Calculated properties

| Compound | Space group | Method | Result |
|---|---|---|---|
| YInO3 | R-3c | r²SCAN | hole eff. mass (ab plane) 1.7 m0; c-axis hole mass m<sub>h</sub>,c 1.6 m0 |
| Cs<sub>5</sub>H<sub>3</sub>I<sub>2</sub> | C2/m | r²SCAN+rVV10 | effective hole mass parallel to b 3.3 m0; hole effective mass m<sub>h</sub>* at 10° from the (100) normal 5.4 m0; effective hole mass along a direction tilted 10° from the c axis 44 m0 |
| CsS<sub>8</sub>Tb<sub>5</sub> | C2/m | r²SCAN+rVV10 | effective hole mass parallel to b 1.1 m0; hole effective mass m<sub>h</sub>* at 9° from the (100) normal 1.5 m0; effective hole mass along a direction tilted 9° from the c axis 2.7 m0 |
| MnS<sub>6</sub>ScY<sub>2</sub> | P2<sub>1</sub>/c | r²SCAN | effective hole mass parallel to b 2.7 m0; hole mass 8° off the a-axis 4.7 m0; hole effective mass at 8° from the c* axis 8.8 m0 |
| CuMgO2 | I41/amd, tetragonal | r²SCAN | hole eff. mass (ab plane) 4.6 m0; c-axis hole mass m<sub>h</sub>,c 3.5 m0 |
| Ba<sub>2</sub>GeK<sub>4</sub>P<sub>4</sub> | Cc | r²SCAN+rVV10 | hole mass m<sub>h</sub> at 20 degrees from [101] 1.7 m0; hole mass m<sub>h</sub> at 5 degrees from [10−1] 4.2 m0; effective hole mass parallel to b 4.6 m0 |
| BrIn<sub>2</sub>S | C2/m | r²SCAN+rVV10 | effective hole mass along a direction tilted 16° from the c axis 0.37 m0; effective hole mass parallel to b 1.6 m0; hole effective mass m<sub>h</sub>* at 16° from the (100) normal 2.2 m0 |
| indium iodate (In(IO<sub>3</sub>)<sub>3</sub>) | R-3 | r²SCAN+rVV10 | hole eff. mass (ab plane) 6.4 m0; c-axis hole mass m<sub>h</sub>,c 4.3 m0 |
| Br<sub>4</sub>H<sub>2</sub>NdTm | P-6m2 | r²SCAN+rVV10 | hole eff. mass (ab plane) 2.4 m0; c-axis hole mass m<sub>h</sub>,c 5.1 m0 |
| YMnInTe3 | P21/m, monoclinic | r²SCAN+rVV10 | hole mass 5° off the a-axis 0.24 m0; effective hole mass parallel to b 0.30 m0; hole effective mass at 5° from the c* axis 3.7 m0 |
| AuCrO<sub>8</sub>S<sub>2</sub> | C2/m | r²SCAN+U | effective hole mass parallel to b 7.1 m0; hole effective mass at 20° from the c* axis 8.3 m0; hole mass 20° off the a-axis 24 m0 |
| CsLiIn2Cl8 | R-3 | r²SCAN+rVV10 | hole eff. mass (ab plane) 5.7 m0; c-axis hole mass m<sub>h</sub>,c 9.7 m0 |
| AsCuNa<sub>2</sub> | Cmcm | r²SCAN | c-axis hole mass m<sub>h</sub>,c 0.38 m0; hole effective mass along a 0.92 m0; effective hole mass parallel to b 1.4 m0 |
| AgCaCu<sub>2</sub>F<sub>8</sub> | I-4 | r²SCAN | hole eff. mass (ab plane) 31 m0 |
| Se<sub>5</sub>Sn | C2/m | r²SCAN+rVV10 | effective hole mass parallel to b 0.34 m0; hole effective mass m<sub>h</sub>* at 29° from the (100) normal 0.74 m0; effective hole mass along a direction tilted 29° from the c axis 0.97 m0 |
| BrF<sub>2</sub>KSn | P2<sub>1</sub>/m | r²SCAN+rVV10 | hole effective mass along [10−1] 1.7 m0; hole mass m<sub>h</sub> at 10 degrees from [101] 3.2 m0; effective hole mass parallel to b 3.2 m0 |
| ordered ScOBr<sub>0.5</sub>Cl<sub>0.5</sub> | Pmm2 | r²SCAN+rVV10 | effective hole mass parallel to b 0.77 m0; hole effective mass along a 2.1 m0 |
| GaS<sub>3</sub>Te | P2<sub>1</sub>/c | r²SCAN+rVV10 | hole effective mass along [101] 0.092 m0; effective hole mass parallel to b 2.8 m0; hole effective mass along [10−1] 5.9 m0 |
| Bi2W2O9 | Pbcn | r²SCAN | hole effective mass along a 2.0 m0; c-axis hole mass m<sub>h</sub>,c 4.1 m0; effective hole mass parallel to b 4.3 m0 |
| Br<sub>6</sub>Na<sub>3</sub>Yb | C2 | r²SCAN+rVV10 | hole mass 7° off the a-axis 2.6 m0; effective hole mass parallel to b 3.1 m0; hole effective mass at 7° from the c* axis 15 m0 |
| rubidium tetrachlorozincate (Rb<sub>2</sub>ZnCl<sub>4</sub>) | Pnma | r²SCAN+rVV10 | effective hole mass parallel to b 0.60 m0; hole effective mass along a 9.6 m0; c-axis hole mass m<sub>h</sub>,c 12 m0 |
| C14H9LaN2O10 | P-1 | r²SCAN+rVV10 | hole mass m<sub>h</sub> at 18 degrees from [101] 5.5 m0; hole mass m<sub>h</sub> at 7 degrees from [10−1] 7.2 m0 |
| Ag<sub>2</sub>Nb<sub>4</sub>O<sub>19</sub>Se<sub>4</sub> | P-1 | r²SCAN | hole mass m<sub>h</sub> at 4 degrees from [01−1] 6.2 m0; hole effective mass m<sub>h</sub>* at 5° from the (100) normal 10 m0 |
| AcI2Br | Cmcm | r²SCAN+rVV10 | c-axis hole mass m<sub>h</sub>,c 0.40 m0; hole effective mass along a 2.4 m0; effective hole mass parallel to b 4.1 m0 |